{"compound": "elpasolite Cs2NaErCl6", "system": "Na vacancy defect", "method": "DD-RSH-CAM", "remark": "further charges may be stable; 4f levels left out", "trap level E_t − E_v (−/+) [eV]": 2.30, "trap depth E_c − E_t (−/+) [eV]": 6.58}